Simulation summary

formula  space group  theory  result
orthorhombic Ta₃O₇F  Cmmm, orthorhombic  derived from perturbation theory for the dielectric response (r2SCAN)  largest principal refractive index 2.52; largest principal value of Z*(Ta) 9.86 e
monoclinic CsCrP₂S₇  C2, monoclinic  DFT (PBE)  ρ 2.58 g/cc; energy relative to competing phases -18 meV atom⁻¹; cohesive energy 3.61 eV per atom
orthorhombic SrZnO₂  Pnma, orthorhombic  hybrid DFT (HSE06)  ΔEf -2.2 eV per atom
NaBeAsO4  I-4  hybrid DFT (HSE06)  calculated electronic band gap 6.5 eV
orthorhombic PbSe  Cmcm, orthorhombic  DFT (r2SCAN)  magnetic moment per atom 0.0 μB per atom
rhombohedral In₂NbS₂  R3m, rhombohedral  optB88-vdW  calculated electronic band gap 0.0 eV
cubic Sc₃AlBr₃  Pm-3m, cubic  DFT (PBEsol)  magnetic moment per atom 0.0 μB per atom
rhombohedral NiMnSe₂  R-3m, rhombohedral  DFT (r2SCAN)  volume 18 Å^3/atom